Computed values

## AlAu4MgSc2 in R-3m
r2SCAN meta-GGA results
EFG V_zz (Sc): 0.42 ×10²¹ V/m²
η of the EFG at Sc: 0.00
magnitude of the Sc quadrupole coupling constant: 2.22 MHz
highest-frequency Sc NQR line: 0.476 MHz
EFG V_zz (Mg): -0.40 ×10²¹ V/m²
η of the EFG at Mg: 0.00

## VO2 in P4/ncc
r2SCAN+U results
EFG V_zz (V): 6.51 ×10²¹ V/m²
η of the EFG at V: 0.17
magnitude of the V quadrupole coupling constant: 8.19 MHz
highest-frequency V NQR line: 1.75 MHz